Simulation summary

MnLi2N2 in P-3m1 was studied in DFT-r2SCAN, where its volume per atom equals 8.2 Å³ per atom.